DFT results

C₃Si (Imm2)
functional: Tersoff (force field)
unit cell volume: 134.6 Å³
number of atoms in the cell: 16

Zr2TaMoGe2 (Pmc21)
functional: DFT-PBEsol
unit cell volume (12 atoms): 210.6 Å³
volume per atom: 17.55 Å³

CaCuO₃Sn (P4mm)
functional: rev-vdW-DF2
unit cell volume: 179.3 Å³
number of formula units Z: 2

TiNi4Al5 (P4/mmm)
functional: MEAM (force field)
remark: doubtful: it relaxed to a cell whose proportions differ from the given one's by over 8%
unit cell volume: 129.5 Å³
number of formula units Z: 1

rocksalt lead selenide (Fm3̄m)
functional: DFT (LDA)
unit cell volume (Z = 4): 216.4 Å³

InGa2As3 (P3m1)
functional: DFT (LDA)
unit cell volume (6 atoms): 143.1 Å³

AlS₃Ti (I4₁/amd)
functional: r2SCAN+rVV10
unit cell volume: 1513 Å³
number of formula units Z: 16
volume per atom: 18.91 Å³

stibiocolumbite (NbO₄Sb)
functional: r2SCAN+rVV10
unit cell volume (24 atoms): 320.6 Å³

SrPbTeO6 (P312)
functional: DFT-PBEsol
unit cell volume: 136.9 Å³
number of atoms in the cell: 9
volume per atom: 15.21 Å³

HfZrSe4 (Pmmn)
functional: DFT-PBEsol
unit cell volume: 277.0 Å³
number of formula units Z: 2

LaCoSiH (P4/nmm)
functional: DFT-r2SCAN
unit cell volume: 126.5 Å³
number of formula units Z: 2

As₂Ga₆InSb₅ (R3m)
functional: SevenNet-l3i5 (machine-learned potential)
unit cell volume (hexagonal axes, Z = 3): 1205 Å³

CuPt-ordered Ga2PAs (R3m)
functional: PET-OMat-S (machine-learned potential)
unit cell volume (hexagonal axes): 267.6 Å³
number of formula units Z: 3

Co₄Mo₃ (I4/mmm)
functional: DFT-PBEsol
unit cell volume: 172.8 Å³
number of atoms in the cell: 14

Al₂O₅Sn (Cmcm)
functional: rigid-ion Morse (force field)
unit cell volume (Z = 4): 345.3 Å³
volume per atom: 10.79 Å³

SiSn₃ (P3m1)
functional: vdW-DF
unit cell volume: 137.5 Å³
number of formula units Z: 1

F₂NaO₂ (C2/m)
functional: r2SCAN+rVV10
unit cell volume: 121.3 Å³
number of formula units Z: 2

IrMoTa₂ (P4/mmm)
functional: DFT-PBEsol
unit cell volume: 64.43 Å³
number of atoms in the cell: 4

Co₃CuW₂ (R3̄m)
functional: mBEEF
unit cell volume (hexagonal axes, Z = 3): 218.9 Å³

Cu2HgSiTe4 (Pmn21)
functional: DFT-r2SCAN
unit cell volume (16 atoms): 448.3 Å³

GeBi2Te4 (R3m)
functional: DFT (LDA)
unit cell volume (hexagonal axes): 650.6 Å³
number of atoms in the cell: 21

C₄Cl₂N₄S₄ (Pbca)
functional: r2SCAN+rVV10
unit cell volume: 944.2 Å³
number of formula units Z: 4

Co₃Fe₂Pt₃ (Fmmm)
functional: DFT-PBEsol
unit cell volume: 403.7 Å³
number of formula units Z: 4

InGa7Se5S3 (P3m1)
functional: rev-vdW-DF2
unit cell volume: 388.6 Å³
number of formula units Z: 1

RuMo2Si6 (P-3m1)
functional: DFT-r2SCAN
unit cell volume (9 atoms): 137.8 Å³

MoPd3 (P63/mmc)
functional: SOGGA11
unit cell volume (8 atoms): 120.5 Å³

alpha-titanium aluminum carbide 312
functional: DFT-PBE
unit cell volume (12 atoms): 153.2 Å³
volume per atom: 12.77 Å³

Te₂Br (ditellurium bromide) (C2/m)
functional: r2SCAN+rVV10
unit cell volume: 412.8 Å³
number of atoms in the cell: 12

NaSbTe₂ (P3m1)
functional: PBE+D3(BJ)
unit cell volume (Z = 1): 151.7 Å³
volume per atom: 37.93 Å³

MgCr2SnSe6 (R3)
functional: DFT-r2SCAN
unit cell volume (hexagonal axes): 665.1 Å³
number of atoms in the cell: 30

Cu₂P (Fm3̄m)
functional: DFT-PBEsol
unit cell volume: 158.8 Å³
number of atoms in the cell: 12
volume per atom: 13.23 Å³

BiLiO₇P₂ (P1)
functional: DFT-r2SCAN
unit cell volume: 140.5 Å³
number of formula units Z: 1